DFT results

Task: estimate the PBEsol+DMFT result for C15 NbCr2 (space group Fd-3m) (-1% uniaxial strain along [110]).
Answer: Sommerfeld coefficient 10.767 mJ/(mol K²)

Task: estimate the r2SCAN result for As2 Ti1 Zr1 (space group No. 187).
Answer: distance to the convex hull 10 meV/atom, cohesive energy per atom 5.21 eV/atom, DOS(E_F) 0.41 per eV per atom, γ_band 3.88 mJ/(mol K²) and density ρ 6.36 g/cm^3